Calculated properties

Compound; Symmetry; Functional; Result
CdZnSSe; Cm, #8; PET-MAD-S 1.6+D3(BJ) (machine-learned potential); "unit cell volume 565.5 Å³; number of formula units Z 6"
Sn3C2Ge; P3m1, #156; PBE+SOC; "unit-cell volume 122.5 Å³; number of formula units Z 1"
Li; Im-3m; rev-vdW-DF2; "volume of the unit cell 40.36 Å³; number of atoms in the cell 2"
RhIn2Ga; P4_2/mnm, #136; r2SCAN+rVV10; "volume of the unit cell 327.7 Å³; number of formula units Z 4"
CoTiRhSe4; Cm, #8; GGA-PBEsol; conventional cell volume (14 atoms) 238.2 Å³
YRuO4; P2_1/c, #14; r²SCAN; volume of the conventional unit cell (24 atoms) 287.0 Å³
Ba4CuZn; P4/mmm, #123; GGA-PBEsol; cell volume V (Z = 1) 231.2 Å³
InAlPSb; Pm, #6; TM; "cell volume V 214.2 Å³; number of formula units Z 2"
YPt; Pm-3m, #221; r²SCAN; volume of the conventional unit cell (Z = 1) 42.22 Å³
MgVO3; Cmcm, #63; r²SCAN; "conventional cell volume 277.2 Å³; number of formula units Z 4"
YFeIrSi2; I-4m2, #119; r²SCAN; "unit cell volume 158.0 Å³; number of formula units Z 2; volume per atom 15.80 Å³"
hexagonal LaCl3; -; r²SCAN; volume of the unit cell (Z = 2) 214.8 Å³
NbPt; P2/m, #10; GGA-PBEsol; conventional cell volume (6 atoms) 95.05 Å³
HfZr2PtSe8; P2/m, #10; SCAN+rVV10; "cell volume V 290.6 Å³; number of atoms in the cell 12; volume per atom 24.22 Å³"
Sc3ZrO; Cm, #8; GGA-PBEsol; "conventional cell volume 369.0 Å³; number of atoms in the cell 20"
Cs2KRbTe6; Cm, #8; GGA-PBEsol; "cell volume V 806.3 Å³; number of formula units Z 2"
Mo2RuAl; P4mm; PET-OMAD-S (machine-learned potential); "cell volume V 58.09 Å³; number of atoms in the cell 4; volume per atom 14.52 Å³"
TiTaN3; Cmcm, #63; GGA-PBEsol; "volume of the unit cell 205.8 Å³; number of atoms in the cell 20"
Ba2Ir4Sn3Sb; P-4m2, #115; r²SCAN; "cell volume V 232.4 Å³; number of atoms in the cell 10"
ZnS3; P-4m2, #115; GGA-PBEsol; "unit-cell volume (4 atoms) 69.22 Å³; volume per atom 17.30 Å³"
LaPd5Al2; I4/mmm; r²SCAN; conventional cell volume (Z = 2) 264.2 Å³
Pt2Ga2O7; Fd-3m, #227; r²SCAN; "volume of the conventional unit cell 902.9 Å³; number of formula units Z 8"
CSi3; C2/m, #12; GGA-PBE; "unit cell volume (16 atoms) 238.2 Å³; volume per atom 14.89 Å³"
UGeTe; I4/mmm; LDA; cell volume V (12 atoms) 272.7 Å³